At the r2SCAN+rVV10 level, Ba3BiN (P63/mmc) (at 300 K) shows a median group speed of heat-carrying modes in the direction of poorest heat conduction of 1.1 km s⁻¹ and a median τ of heat-carrying phonons along the direction of lowest κ of 8.8 ps.
According to r²SCAN, Ca4AgGa (P4/mmm, no. 123) has an EFG tensor eigenvalue V_zz for Ag of -1.72 ×10²¹ V/m², an asymmetry parameter of the electric field gradient at Ag of 0.00, an EFG tensor eigenvalue V_zz for Ga of -3.57 ×10²¹ V/m², an asymmetry parameter of the electric field gradient at Ga of 0.00, an absolute value of eQV_zz/h at the gallium nucleus of 14.8 MHz and a highest Ga NQR frequency of 7.38 MHz.
At the r2SCAN with HSE06 band edges level, Cl substituting for O in cubic perovskite barium stannate (under the most favorable growth conditions for the defect) (remark: further charges may be stable) shows a formation energy (charge 0, Fermi level at VBM) of 2.90 eV.
According to r²SCAN, Ta5Mo4 (P-3m1, no. 164) has a N(E_F) including spin-orbit coupling of 0.77 per eV per atom.
According to r²SCAN, Ni2RhB (Cmcm, no. 63) has an interband imaginary permittivity ε″ at 0.5 eV of 131, an interband imaginary permittivity ε″ at 0.75 eV of 85, an interband imaginary permittivity ε″ at 1 eV of 58, an interband imaginary permittivity ε″ at 1.25 eV of 48, an interband imaginary permittivity ε″ at 1.5 eV of 35 and an interband imaginary permittivity ε″ at 2 eV of 20.
At the r²SCAN level, PdZn4 (Cmmm, no. 65) shows a mean Bader basin volume V_Bader of Pd of 17.1 Å^3 and a mean Bader basin volume V_Bader of Zn of 13.5 Å^3.
At the r²SCAN level, ScMnRhPt (F-43m, no. 216) shows a Sc 3d orbital occupancy per atom of 1.8, a barycentre of the filled part of the Sc 3d band referenced to the Fermi energy of -3.16 eV, a Mn 3d orbital occupancy per atom of 5.4, a barycentre of the filled part of the Mn 3d band referenced to the Fermi energy of -3.30 eV, a Rh 4d orbital occupancy per atom of 8.5 and a barycentre of the filled part of the Rh 4d band referenced to the Fermi energy of -2.74 eV.
According to HSE, Mn2CoAl (F-43m, no. 216) (-1.5% (110) biaxial strain) has an elastic strain energy of 5.619 meV atom⁻¹ and a ⟨σ_∥⟩ (tension positive) of -4.657 GPa.